Calculations on AlBaGa in P4/nmm, No. 129 with r²SCAN yield a density of states at the Fermi energy of 0.16 per eV per atom.